Calculated properties

Ag2GeMgO4 (space group I-4); r²SCAN; unit cell volume: 219.7 Å³; number of atoms in the cell: 16
CaMg3 (space group Fm-3m); r²SCAN; unit cell volume (16 atoms): 414.1 Å³
Sn3Zr5 (space group P6_3/mcm); PBE0; unit cell volume (16 atoms): 360.0 Å³
TaCuGa2 (space group P4/mmm); AM05; unit cell volume (Z = 1): 57.39 Å³; volume per atom: 14.35 Å³
Co3Al2Fe (space group P-3m1); EAM (force field); unit cell volume: 74.39 Å³; number of formula units Z: 1; volume per atom: 12.40 Å³
Ti3Nb2Co (space group P4/mmm); GGA-PBEsol; unit cell volume (Z = 1): 92.50 Å³
TaW2S2Se4 (space group P3m1); vdW-DF3-opt1; unit cell volume (9 atoms): 178.1 Å³
AlMoO12P3 (space group P2_1/c); r²SCAN; unit cell volume (Z = 4): 841.2 Å³
CeGeMn (space group P4/nmm); HSEsol; unit cell volume: 110.8 Å³; number of formula units Z: 2
PbInPuBr6 (space group P-31c); r2SCAN+U; unit cell volume (18 atoms): 705.2 Å³
Ga2GeP4Zn (space group I-42m); r²SCAN; unit cell volume: 321.3 Å³; number of formula units Z: 2; volume per atom: 20.08 Å³
AsLa2Mo2O12Tl (space group C2/c); r²SCAN; unit cell volume: 1056 Å³; number of atoms in the cell: 72
Cr2NbW (space group Fm-3m); GGA-PBEsol; unit cell volume: 221.5 Å³; number of formula units Z: 4
Mo8Ta (space group I4/mmm); r²SCAN; unit cell volume: 285.5 Å³; number of formula units Z: 2
MgGeAs2 (space group I-42d); WC; unit cell volume: 404.4 Å³; number of formula units Z: 4
zinc-blende AlAs (space group F-43m); CHGNet 0.3.0 (machine-learned potential); unit cell volume (8 atoms): 188.5 Å³; volume per atom: 23.57 Å³
SbScTeZr (space group Pmma); r2SCAN+rVV10; unit cell volume: 202.0 Å³; number of atoms in the cell: 8
Cd3Zn2Se3Te2 (space group Cm); PET-OMat-S (machine-learned potential); unit cell volume: 593.0 Å³; number of formula units Z: 2
Li2S6Sc2Zr (space group C2/m); r²SCAN; unit cell volume: 434.1 Å³; number of atoms in the cell: 22
MgSnSe (space group P4/nmm); r2SCAN+rVV10; unit cell volume (78 atoms): 1777 Å³
BeCs2O2 (space group I4/mmm); r²SCAN; unit cell volume (Z = 2): 243.7 Å³
HfPtS4 (space group P2/m); optB86b-vdW; unit cell volume (6 atoms): 122.0 Å³; volume per atom: 20.34 Å³
CoPt3 (space group Pm-3m); revTPSS; unit cell volume: 56.60 Å³; number of formula units Z: 1
BeS (space group R-3m); PBEsol+D3(BJ); unit cell volume (hexagonal axes, 12 atoms): 175.4 Å³; volume per atom: 14.62 Å³
NaLiSeO4 (space group F-43m); r²SCAN; unit cell volume: 509.4 Å³; number of atoms in the cell: 28
KLaSSe (space group R3m); PBEsol+D3(BJ); unit cell volume (hexagonal axes): 340.8 Å³; number of formula units Z: 3
KGaTe2 (space group I4/mcm); DFT-LDA; unit cell volume (16 atoms): 466.9 Å³; volume per atom: 29.18 Å³
CuNiRu2O6 (space group Pc); r2SCAN+U; unit cell volume (40 atoms): 412.0 Å³
Ag8Ni (space group I4/mmm); GGA-PBEsol; unit cell volume: 286.9 Å³; number of atoms in the cell: 18; volume per atom: 15.94 Å³
O3SiZn ilmenite; SOGGA; unit cell volume (hexagonal axes, 30 atoms): 269.5 Å³
MgO2Sr (space group P3_121); WC; unit cell volume: 184.8 Å³; number of formula units Z: 3; volume per atom: 15.40 Å³
Ba2HgP2 (space group I4/mmm); r2SCAN0; unit cell volume: 354.8 Å³; number of formula units Z: 2; volume per atom: 35.48 Å³